Calculated properties

We ran DFT (PBEsol) on rock-salt LaTe (Fm-3m) and found that its conventional cell volume (8 atoms) is 260.9 Å³. We ran DFT (PBE) on F6NaV (Fm-3m, cubic) and found that its conventional cell volume is 566.7 Å³ and its number of atoms in the cell is 32. When Cd5HgTe6 (P3m1) is calculated with DFT-LDA, the conventional cell volume (12 atoms) is 403.5 Å³. When Ru2GeSi (Pmn21) is calculated with PET-OMat-S (machine-learned potential), the conventional cell volume is 114.6 Å³ and the number of formula units Z is 2. We ran r2SCAN meta-GGA on LaSi3 (Cmcm, orthorhombic) and found that its conventional cell volume (Z = 4) is 343.8 Å³. We ran LAK on MgZn5Se6 (R32) and found that its conventional cell volume (hexagonal axes) is 890.7 Å³, its number of formula units Z is 3 and its volume per atom is 24.74 Å³. When AgCa6Pt (Amm2, orthorhombic) is calculated with rev-vdW-DF2, the conventional cell volume (16 atoms) is 512.3 Å³. When NdSbSc (I4/mmm, tetragonal) is calculated with r2SCAN meta-GGA, the conventional cell volume is 330.7 Å³ and the number of formula units Z is 4. We ran HSE06 hybrid DFT on Ag2MgSiSe4 (Pc) and found that its conventional cell volume is 406.2 Å³ and its number of atoms in the cell is 16. When HfZrMoTe6 (P3m1) is calculated with rVV10, the conventional cell volume (Z = 1) is 264.0 Å³. We ran DFT (PBEsol) on ErInNi4 (F-43m, cubic) and found that its conventional cell volume (24 atoms) is 331.6 Å³. When Sc2GeO5 (C2/c) is calculated with HSE06 hybrid DFT, the conventional cell volume is 1215 Å³, the number of formula units Z is 12 and the volume per atom is 12.66 Å³. We ran PET-OMat-S+D3(BJ) (machine-learned potential) on AgCl2Na (R3m, rhombohedral) and found that its conventional cell volume (hexagonal axes, Z = 3) is 328.1 Å³ and its volume per atom is 27.35 Å³. When ScTiFe3Si (P63mc) is calculated with r2SCAN meta-GGA, the conventional cell volume (12 atoms) is 163.4 Å³. We ran DFT (PBEsol) on LaSc2Y2 (P4/mbm, tetragonal) and found that its conventional cell volume is 294.1 Å³, its number of formula units Z is 2 and its volume per atom is 29.41 Å³. When Ti3Pt2CuAl6 (Imm2) is calculated with DFT-LDA, the conventional cell volume (24 atoms) is 349.0 Å³. When Heusler Au2HfIn is calculated with HSE06 hybrid DFT, the conventional cell volume is 306.5 Å³ and the number of formula units Z is 4. We ran DFT (PBEsol) on CaSiO2S (P4mm) and found that its conventional cell volume (5 atoms) is 65.99 Å³. When K2ZrSe3 (C2/m) is calculated with DFT (PBE), the conventional cell volume (24 atoms) is 705.1 Å³. When AlCdS7Y3 (P6_3, hexagonal) is calculated with DFT-LDA, the conventional cell volume is 474.9 Å³ and the number of atoms in the cell is 24. We ran DFT (PBEsol) on Ca3Hf3Sb2P4 (P-1) and found that its conventional cell volume (Z = 1) is 267.5 Å³ and its volume per atom is 22.29 Å³. When BaCaZn (P2_1/m, monoclinic) is calculated with DFT (PBEsol), the conventional cell volume (Z = 2) is 218.1 Å³. We ran PET-OMat-S (machine-learned potential) on LiMgTlO3 (Imm2) and found that its conventional cell volume (12 atoms) is 139.8 Å³. When AlMg14Sb (P-6m2, hexagonal) is calculated with r2SCAN meta-GGA, the conventional cell volume is 353.6 Å³, the number of atoms in the cell is 16 and the volume per atom is 22.10 Å³.